cubic Ba3Zr2Os2O12 [Pn-3m]
functional: HSE06
unit cell volume (38 atoms): 531.6 Å³